Simulation summary

According to PBEsol, LaRh2CoGa4 (space group R-3m) has a unit cell volume (hexagonal axes, Z = 3) of 394.7 Å³.